[QSGW with the vertex] PbCd2O4 in Imma: quasiparticle band gap from QSGW including vertex corrections = 2.18 eV, E_g^dir (QSGW + vertex) = 2.18 eV [measured: PbCd2O4 (amorphous): optical gap = 1.8 eV]